Computed values

| Formula | Space group | Functional | Result |
|---|---|---|---|
| Ti2GeO6 | C222 | SevenNet-l3i5+D3(BJ) (machine-learned potential) | volume of the unit cell (Z = 2) 340.6 Å³ |
| LaCrO4 | No. 141 | DFT-r2SCAN | unit cell volume (Z = 4) 359.8 Å³ |
| monoclinic AlGa$_{4}$PAs$_{4}$ | Cm | GFN1-xTB (tight binding) | unit cell volume (20 atoms) 464.0 Å³; volume per atom 23.20 Å³ |
| tetragonal GaCuMg$_{6}$ | I4/mmm | DFT-r2SCAN | cell volume (Z = 2) 314.6 Å³ |